| compound | symmetry | case | functional | neptunium isomer shift referenced to NpAl₂ [mm/s] |
|---|---|---|---|---|
| K₃CeNp₃S₈ | R3̄m, no. 166 | 237Np Mössbauer spectrum | r²SCAN+rVV10 | 15 |